Within PET-OMat-S (machine-learned potential), NbWMo₂Si₈ in P4/mmm, No. 123 is found to have a unit-cell volume (Z = 1) of 166.7 Å³.
Within DFT (PBEsol), CuNbO₃ in C2/m, No. 12 is found to have a unit-cell volume (40 atoms) of 551.5 Å³ and a volume per atom of 13.79 Å³.